Calculated properties

Formula; Space group; expt.; Functional; Calculated energy gap [eV]
LiSn2N3; Cmc21, No. 36; -; r²SCAN; 1.3
KGaTe2; C2/c, No. 15; -; HSE; 2.1
C16H18Cl2N2OZn; P-1, No. 2; -; HSE; 2.6
Cs2KLuF6; Fm-3m; -; r²SCAN; 6.3
ThMnPo3; Cmcm, No. 63; -; r2SCAN+rVV10; 0.2
AlSb; P63mc; AlSb (F-43m): band gap 1.62 eV (300 K); DD-RSH-CAM with spin-orbit coupling; 1.6
Be4TeO3; Amm2, No. 38; -; HSE; 0.5
Ba4BiAsO; I4mm, No. 107; -; DD-r2SCANH with spin-orbit coupling; 1.0